r2SCAN meta-GGA run on Nb2InC MAX phase (P63/mmc), (0001) surface (remark: on the Nb side of (0001), with the saddle 0.45 eV below the gas) finished: dissociative adsorption barrier of gas-phase H₂O (r2SCAN) = 0.00 eV
r2SCAN meta-GGA run on CuIr(1 1 1) surface (Fd3̄m, #227) (remark: on the IrCu3 side of (111), O next to Ir, H to Cu and Ir) finished: dissociative adsorption barrier of gas-phase H₂O (r2SCAN) = 0.21 eV, r2SCAN E_act for H₂O_ads dissociation = 0.83 eV, ETS for H₂O dissociation in r2SCAN = 0.21 eV